First-principles data

* orthorhombic PtAgCuNi (Pmmm, #47): GGA-PBEsol unit-cell volume 53.14 Å³, number of atoms in the cell 4
* tetragonal SrTiO3 (I4/mcm): MACE-MPA-0 (machine-learned potential) unit-cell volume 245.0 Å³, number of formula units Z 4, volume per atom 12.25 Å³